When InAgLa4 (space group P4/mmm, no. 123) is calculated with r2SCAN, the electrons per atom (filled shells, In 5s) is 1.2, the band centre from the Fermi level (filled shells, In 5s) is -5.34 eV, the electrons per atom (filled shells, In 5p) is 1.9 and the band centre from the Fermi level (filled shells, In 5p) is -1.43 eV.
We ran r2SCAN on AuRbCs2F6 (space group Fm-3m, no. 225) and found that its electrons per atom (filled shells, F 2p) is 5.7 and its band centre from the valence band top (filled shells, F 2p) is -3.08 eV.
When Ge2Br3Cl (space group C2/m) is calculated with r2SCAN+rVV10, the electrons per atom (filled shells, Ge 4s) is 1.9, the band centre from the valence band top (filled shells, Ge 4s) is -6.11 eV, the electrons per atom (filled shells, Ge 4p) is 1.6, the electrons per atom (filled shells, Br 4p) is 5.2, the band centre from the valence band top (filled shells, Br 4p) is -2.37 eV and the electrons per atom (filled shells, Cl 3p) is 5.3.
When TaNbW (space group C2/m) is calculated with r2SCAN, the electrons per atom (filled shells, Ta 5d) is 4.0, the band centre from the Fermi level (filled shells, Ta 5d) is -1.96 eV, the electrons per atom (filled shells, Nb 4d) is 4.3, the band centre from the Fermi level (filled shells, Nb 4d) is -1.89 eV, the electrons per atom (filled shells, W 5d) is 5.0 and the band centre from the Fermi level (filled shells, W 5d) is -2.00 eV.